Formula & Space group & Theory & Result \\
\hline
B2O3 & Pbcn & r2SCAN meta-GGA & unit cell volume (Z = 4) 149.6 Å³ \\
CrNbN & P4/nmm & DFT (PBEsol) & unit cell volume 65.40 Å³; number of formula units Z 2 \\
Ta11Pt4 & P42/mnm & r2SCAN meta-GGA & unit cell volume 514.2 Å³; number of formula units Z 2; volume per atom 17.14 Å³ \\
SnCuO2 & Cm & DFT-LDA & unit cell volume 219.5 Å³; number of atoms in the cell 16 \\
Na2PdBr4 & C2/m & r2SCAN+rVV10 & unit cell volume 381.4 Å³; number of formula units Z 2 \\
YPd5Al2 & I4/mmm & BEEF-vdW & unit cell volume 261.6 Å³; number of formula units Z 2; volume per atom 16.35 Å³ \\
Na2YAgBr6 & R3 & r2SCAN meta-GGA & unit cell volume (hexagonal axes) 940.8 Å³; number of formula units Z 3 \\
Nb2O5 & Cmcm & SevenNet-0 (machine-learned potential) & unit cell volume 419.8 Å³; number of atoms in the cell 28 \\
La2ZnO2 & I4/mmm & DFT (PBEsol) & unit cell volume 212.2 Å³; number of atoms in the cell 10; volume per atom 21.22 Å³ \\
Ta2Nb7 & C2/m & r2SCAN meta-GGA & unit cell volume 324.7 Å³; number of formula units Z 2 \\
CrPt9In2 & P4/mmm & r2SCAN meta-GGA & unit cell volume (12 atoms) 188.6 Å³ \\
epsilon-Cu3Sn & Pmmn & SevenNet-0 (machine-learned potential) & unit cell volume 115.7 Å³; number of atoms in the cell 8 \\
RbNa2TaSe4 & I-42m & r2SCAN+rVV10 & unit cell volume (Z = 2) 494.9 Å³ \\
TiNbAlC & P-6m2 & PET-MAD-S 1.6 (machine-learned potential) & unit cell volume (Z = 2) 112.9 Å³ \\
CaTiN2 & P3m1 & r2SCAN meta-GGA & unit cell volume (4 atoms) 50.74 Å³ \\
Sr2ZnO3 & Immm & SevenNet-0 (machine-learned potential) & unit cell volume 180.5 Å³; number of formula units Z 2 \\